Simulation summary

Within AM05, RuPdO2 in R-3m is found to have a unit cell volume (hexagonal axes, Z = 3) of 133.3 Å³ and a volume per atom of 11.11 Å³.
Within PET-OMat-S (machine-learned potential), AgCuNiIn in F-43m is found to have a unit cell volume of 245.6 Å³ and a number of formula units Z of 4.
Within SevenNet-l3i5 (machine-learned potential), Zr2OF5 in I4/mmm is found to have a unit cell volume (16 atoms) of 294.8 Å³.
Within r2SCAN, CsLiAgCl2I in P2_1 is found to have a unit cell volume of 394.0 Å³ and a number of formula units Z of 2.
Within HSE12, Rb2HgGeSe4 in I-42m is found to have a unit cell volume of 488.4 Å³ and a number of atoms in the cell of 16.
Fr2KSbH2F4 in I4/mmm was studied in MS-PBEl, where its unit cell volume (Z = 2) equals 468.3 Å³.
SiC in P3m1 was studied in WC, where its unit cell volume (Z = 5) equals 105.1 Å³.
Within BEEF-vdW, NbTa2Mo3 in Amm2 is found to have a unit cell volume of 203.5 Å³ and a number of formula units Z of 2.
Within HSE06, ZnThN2 in P3m1 is found to have a unit cell volume (Z = 1) of 62.12 Å³.
Fe3GaSi2 in P6/mmm was studied in HSE06, where its unit cell volume equals 84.53 Å³ and its number of atoms in the cell equals 6.
Within LDA, TiSnS4 in I-4 is found to have a unit cell volume (Z = 2) of 284.1 Å³.
Within r2SCAN, Ni3Pd13Te2 in C2/m is found to have a unit cell volume of 546.1 Å³, a number of formula units Z of 2 and a volume per atom of 15.17 Å³.
Pb4GeS2Se3 in R-3m was studied in PBEsol, where its unit cell volume (hexagonal axes, 30 atoms) equals 776.1 Å³.
Within PBEsol, AuIn2 in Fm-3m is found to have a unit cell volume (12 atoms) of 279.0 Å³.
Within r²SCAN+rVV10, HoMgIn in P-62m is found to have a unit cell volume of 221.8 Å³ and a number of atoms in the cell of 9.
Ga3AsSb2 in Imm2 was studied in r2SCAN, where its unit cell volume (12 atoms) equals 320.5 Å³.
Sr2Ge4Sb3As in Cm was studied in PBEsol, where its unit cell volume equals 528.4 Å³ and its number of atoms in the cell equals 20.
Within r2SCAN, BaMn2Bi2 in P-3m1 (remark: not the ground state) is found to have a unit cell volume of 165.2 Å³, a number of atoms in the cell of 5 and a volume per atom of 33.04 Å³.
Mg3Tl in Fm-3m was studied in PBEsol, where its unit cell volume equals 364.3 Å³, its number of formula units Z equals 4 and its volume per atom equals 22.77 Å³.
Within LAK, GeSi3C4 in P3m1 is found to have a unit cell volume of 87.16 Å³ and a number of formula units Z of 1.
Within SOGGA11, VRu in P4/nmm is found to have a unit cell volume of 55.94 Å³ and a number of atoms in the cell of 4.
Within HSE03, HfAgGe2 in P4/nmm is found to have a unit cell volume of 142.8 Å³ and a number of atoms in the cell of 8.
Within PBEsol, Pb3Hg3SeTeS4 in Cm is found to have a unit cell volume (24 atoms) of 680.9 Å³.
In2GaBN4 in Pm was studied in PBEsol, where its unit cell volume (8 atoms) equals 93.07 Å³.